Simulation summary

| formula | space group | system | functional | remark | result |
|---|---|---|---|---|---|
| monoclinic Li2SnO3 | - | - | DFT (r2SCAN) | - | second-order elastic constant C46 28.2 GPa |
| BiBO3 | P21/c, #14 | N-for-O substitution (NO), site 4e at 0.26 0.02 0.36 | r2SCAN with HSE06 band edges | - | emission linewidth at room temperature for electron capture by the 0 charge state 0.69 eV |
| Y2CuAl7 | P4mm, #99 | - | DFT (r2SCAN) | - | plasma frequency ω_p 3.39 eV; Fermi-surface rms average of v_F 4.99 ×10⁵ m/s; resistivity–mean free path product (ρλ) 23.4 ×10⁻¹⁶ Ω m²; plasma frequency along the direction where it is lowest 3.27 eV; ω_p,max 3.45 eV; product of resistivity and electron mean free path along the most favourable axis 22.4 ×10⁻¹⁶ Ω m² |
| La4CO3 | Cmmm | - | DFT (r2SCAN) | - | unscreened Drude ħω_p 4.70 eV; minimum unscreened plasma energy over polarizations 4.63 eV; first (lowest) plasmon energy 12.10 eV; percentage of solar radiation absorbed by an opaque slab 51 %; T_lum (film thickness 10 nm) 67 %; hyperbolic bandwidth 0.00 eV |
| P21/m ZrS3(001) deposited on F-43m AlSb(110) | - | - | r2SCAN+rVV10 with HSE06 band edges | - | valence-band edge of ZrS3 above that of AlSb -0.64 eV; conduction-band edge of ZrS3 above that of AlSb -0.23 eV |
| Mg9Fe3Al8Si12O48 | P1 | - | r2SCAN+U | - | nearest-neighbour Si–O distance 1.63 Å; nearest-neighbour Al–O distance 1.88 Å; nearest-neighbour Mg–O distance 2.18 Å; nearest-neighbour Fe–O distance 2.20 Å |
| SrNi2(PO4)2 | P-1 | at 600 K | r2SCAN+U | - | 50% thermal conductivity accumulation frequency 60 cm⁻¹; 90% thermal conductivity accumulation frequency 233 cm⁻¹ |
| gamma-MoC | P-6m2 | - | DFT (r2SCAN) | - | G-modulus 254 GPa; elastic modulus 618 GPa |
| RbCl2F | P4/mmm, #123 | +0.5% uniaxial strain along [100] | hybrid DFT (HSE06) | without LO-TO splitting | highest optical phonon frequency at Γ 496 cm⁻¹ |
| CaCdSn2Se4 | P2/m, #10 | - | r2SCAN+rVV10 | - | nearest-neighbour Cd–Se distance 2.88 Å; nearest-neighbour Ca–Se distance 2.92 Å; nearest-neighbour Sn–Se distance 2.98 Å |
| I41md TaAs(101) grown on P-31m InSiTe3(0001) | - | - | r2SCAN+rVV10 | this method failed a lab check: work of separation | work of separation 1.40 J m-2 |
| Mg4Au5In | P4/mmm | - | DFT (r2SCAN) | metallic, and in good metals electrons carry most of the heat | shear-wave speed c_s 1.30 km/s; average speed of sound 1.48 km/s; T_D 168 K; amorphous limit of the lattice thermal conductivity 0.47 W/(m K) |
| Fm-3m Co2MnGe(110) on Im-3m W(110) | - | - | r2SCAN+rVV10 | - | work of separation 5.04 J m-2; smallest cross-interface atomic separation 2.52 Å; interfacial contact potential -0.308 eV |
| NbRu | Pmma, #51 | - | DFT (r2SCAN) | - | N_4d(E_F) of Nb in states/(eV·Nb atom) 0.38; N_4d(E_F) of Ru in states/(eV·Ru atom) 0.23 |
| B4Te3SeS4 | P1 | - | vdW-DF3-opt2 | doubtful: it includes the strain energy of another functional's geometry | excess enthalpy over a mechanical mixture of P-1 BSeS and P-1 BTeS 3.333 meV atom⁻¹ |
| AgWSbO6 | P-31c, #163 | at 300 K | DFT (r2SCAN) | - | lattice heat conductivity 2.2 W/(m K); κ_L (isotopically pure) 2.2 W/(m K); κ_L at 100 nm grain size 1.9 W/(m K); lattice heat diffusivity 0.95 mm²/s; C_V 2.32 MJ/(m³ K); specific-heat-weighted anharmonic phonon linewidth in percent of frequency 3.2 |